Simulation summary

monoclinic PbTi<sub>3</sub>O<sub>7</sub> in P2<sub>1</sub>/m, Tl atom occupying a Pb lattice site (Tl<sub>Pb</sub>) by r²SCAN with HSE06 band edges -> PL band width W(300 K) for electron capture by the 0 state 0.61 eV
monoclinic ZnMnCr<sub>2</sub>F<sub>8</sub> in C2/m, for T = 300 K by r²SCAN+U -> κ<sub>ph</sub> ∥ a 3.7 W/(m K), b-axis lattice thermal conductivity 4.5 W/(m K), LTC along the c-axis 4.4 W/(m K)
YAu3 in Pmmn by DFT (PBE) -> E<sub>form</sub> -0.7 eV atom⁻¹
monoclinic BaPdO<sub>3</sub> in C2/m, (100) surface plane, film thickness 4.9 Å by HISS -> valence band maximum below the vacuum level 5.3 eV
ν-DyBO3 in P-1 by DFT (r2SCAN) -> α<sub>h</sub> 5.54, mean polar LO phonon energy 61 meV
orthorhombic CsAgBr<sub>2</sub> in Cmcm, positive charge carriers (holes) by HSE06 with spin–orbit coupling -> thermopower at 600 K for a doping level of 1e+18 cm⁻³ 717 μV/K, thermopower at 600 K for a doping level of 1e+19 cm⁻³ 519 μV/K, thermopower at 600 K for a doping level of 1e+20 cm⁻³ 320 μV/K, thermopower at 600 K for a doping level of 1e+21 cm⁻³ 124 μV/K
hexagonal HfRh<sub>6</sub>Ge<sub>3</sub>P in P-6m2 by DFT (r2SCAN) -> interband contribution to ε<sub>2</sub> at 0.5 eV 28, interband contribution to ε<sub>2</sub> at 0.75 eV 24, interband contribution to ε<sub>2</sub> at 1 eV 20, interband contribution to ε<sub>2</sub> at 1.25 eV 21, interband contribution to ε<sub>2</sub> at 1.5 eV 28, interband contribution to ε<sub>2</sub> at 2 eV 23
Al2(PO4)(OH)3 in C2/m by DFT (r2SCAN) -> E<sub>form</sub> -2.3 eV atom⁻¹
Sr2GeTe2S2 in P21/m by r²SCAN+rVV10 -> C<sub>44</sub> 22.2 GPa, C<sub>55</sub> 25.4 GPa, C<sub>66</sub> 15.9 GPa, C<sub>15</sub> -7.7 GPa, C<sub>25</sub> 1.8 GPa, C<sub>35</sub> 7.7 GPa
Ti2TaGe in P4/mmm by DFT (r2SCAN) -> resistivity–mean free path product along the worst axis 15.3 ×10⁻¹⁶ Ω m²
a-Te-Ge (14 at.% Ge, balance Te) by r²SCAN+rVV10 (remark: a learned potential made the glass; this method failed its lab check; its conductivities tend to be low) -> Allen–Feldman thermal conductivity κ<sub>AF</sub> at T = 100 K 0.123 W/(m K), Allen–Feldman thermal conductivity κ<sub>AF</sub> at T = 150 K 0.127 W/(m K), Allen–Feldman thermal conductivity κ<sub>AF</sub> at T = 200 K 0.129 W/(m K), Allen–Feldman thermal conductivity κ<sub>AF</sub> at T = 250 K 0.129 W/(m K), Allen–Feldman thermal conductivity κ<sub>AF</sub> at T = 400 K 0.130 W/(m K), Allen–Feldman thermal conductivity κ<sub>AF</sub> at T = 500 K 0.130 W/(m K)
orthorhombic CaRu<sub>2</sub>O<sub>6</sub> in Pnma, for T = 600 K by DFT (r2SCAN) -> phonon thermal conductivity 3.8 W/(m K), monoisotopic lattice thermal conductivity 3.8 W/(m K), κ<sub>L</sub> at 100 nm grain size 3.2 W/(m K), lattice thermal diffusivity 1.1 mm²/s, constant-volume heat capacity 3.31 MJ/(m³ K), specific-heat-weighted anharmonic phonon linewidth in percent of frequency 3.3
monoclinic MoFeNi in C2/m by DFT (r2SCAN) -> local magnetic moment on Fe 2.52 μB, local magnetic moment on Ni 0.09 μB
Cu3Nb14S24 in P1 by DFT (r2SCAN) -> closest Cu–S contact distance 2.19 Å, closest Nb–S contact distance 2.45 Å
triclinic C<sub>10</sub>H<sub>12</sub>O<sub>4</sub>N<sub>2</sub> in P-1 by r²SCAN+rVV10 -> calculated E<sub>g</sub> (direct) 4.41 eV
CuAl in Cm by DFT (r2SCAN) (remark: metallic, and in good metals electrons carry most of the heat) -> Wiedemann–Franz estimate of κ<sub>e</sub> at room temperature 87 W/(m K), bulk-to-shear modulus ratio 2.17, longitudinal sound velocity v<sub>L</sub> 6.05 km/s, transverse sound velocity 3.23 km/s, mean sound speed 3.61 km/s, Debye temperature 456 K, minimum lattice contribution to the thermal conductivity 1.3 W/(m K)
rhombohedral LiPb<sub>2</sub>MnO<sub>6</sub> in R3 by DFT (r2SCAN) -> average Bader charge of Li 0.91 e, average Bader charge of Pb 1.90 e, average Bader charge of Mn 1.96 e, average Bader charge of O -1.11 e
monoclinic CaCuCl<sub>4</sub> in P2<sub>1</sub>/c by r²SCAN+U+rVV10 -> V<sub>zz</sub>(Ca) -2.25 ×10²¹ V/m², η<sub>Q</sub>(Ca) 0.65, absolute value of the nuclear quadrupole coupling constant of calcium 2.22 MHz, highest NQR transition frequency for Ca 0.454 MHz, V<sub>zz</sub>(Cu) -14.3 ×10²¹ V/m², η<sub>Q</sub>(Cu) 0.14
trigonal Nb<sub>2</sub>Os in P-3m1 by DFT (PBEsol) -> lowest zone-centre optic mode frequency (negative when imaginary) 138.3 cm-1
C11H11AgN2O3S in P-1 by r²SCAN+rVV10 -> rigidity modulus 6.6 GPa, elastic modulus 17.8 GPa, Poisson's ratio (μ) 0.35, crystal density 2.12 g cm⁻³, bulk modulus of elasticity 16.5 GPa, universal anisotropy index A^U 9.8
trigonal GaGeSe<sub>3</sub> in P-31m by r²SCAN+rVV10 -> layer height h from lowest to highest nucleus 3.33 Å, strain ε of the layer when freed from the bulk 0.0 %, interlayer distance in the bulk crystal 6.70 Å, minimum interlayer atom–atom distance 3.81 Å
monoclinic C<sub>14</sub>H<sub>11</sub>NO in P2<sub>1</sub> by r²SCAN+rVV10 -> mean Bader basin volume V<sub>Bader</sub> of C 10.9 Å³, mean Bader basin volume V<sub>Bader</sub> of H 6.4 Å³, mean Bader basin volume V<sub>Bader</sub> of O 17.2 Å³, mean Bader basin volume V<sub>Bader</sub> of N 17.1 Å³
amorphous hafnium strontium oxide (Hf<sub>0.53</sub>Sr<sub>0.47</sub>O<sub>1.53</sub>) by r²SCAN+rVV10 (remark: a learned potential made the glass) -> Cahill-Pohl lower limit to the thermal conductivity at room temperature 0.71 W/(m K), Cahill-Pohl lower limit to the thermal conductivity at high T 0.76 W/(m K), speed of sound (longitudinal) 4.15 km/s, transverse speed of sound 2.15 km/s
tetragonal CaZrCu<sub>2</sub> in P4/mmm by DFT (r2SCAN) -> bare conduction-electron plasma energy E<sub>p</sub> 3.88 eV, lowest principal unscreened plasma frequency 2.09 eV, ħω of the lowest plasmon 12.41 eV, LSPR quality factor −ε′/ε″ (λ = 633 nm) 0.09, solar absorptance of an opaque sample 45 %, luminous transmittance of a 10 nm thick film 37 %
film of Bi(0001) [R-3m] on GaSe(0001) [P6<sub>3</sub>/mmc] by r²SCAN+rVV10 -> minimum distance across the interface d<sub>min</sub> 3.66 Å, interface dipole barrier -0.01 eV
Ca2Pt4ZnGa3 in P-4m2 by DFT (r2SCAN) -> optical absorption per unit volume of a small spherical particle in water between 400 and 700 nm 24 μm²/μm³, optical absorption per unit volume of a small spherical particle in water between 700 and 1350 nm 4.5 μm²/μm³
tetragonal Na<sub>2</sub>CaV<sub>4</sub>O<sub>12</sub> in P4/nbm by DFT (r2SCAN) -> absolute value of the nuclear quadrupole coupling constant of calcium 1.36 MHz, highest NQR transition frequency for Ca 0.292 MHz, V<sub>zz</sub>(V) -5.13 ×10²¹ V/m², η<sub>Q</sub>(V) 0.38, absolute value of the nuclear quadrupole coupling constant of vanadium 6.45 MHz, highest NQR transition frequency for V 1.36 MHz
orthorhombic SrGdCuTe<sub>2</sub>Se in Cmcm by r²SCAN+rVV10 -> m<sub>h</sub>* along a 0.35 m₀, m*<sub>h</sub>,b 0.66 m₀, hole effective mass along [001] 1.6 m₀
rhombohedral BSiSbN<sub>4</sub> in R3 by N12 -> volume per atom 14 Å³/atom
La11Se8S8 in C2 by DFT (r2SCAN) -> rigidity modulus 30 GPa, elastic modulus 77 GPa
orthorhombic CsZnO in Immm by r²SCAN+rVV10 -> mean Bader basin volume V<sub>Bader</sub> of Cs 38.5 Å³, mean Bader basin volume V<sub>Bader</sub> of Zn 22.9 Å³, mean Bader basin volume V<sub>Bader</sub> of O 17.3 Å³
AuAlS2 in P2/c, +1.5% uniaxial strain along [001] by DFT (r2SCAN) -> lowest zone-centre optic mode frequency (negative when imaginary) 47.64 cm-1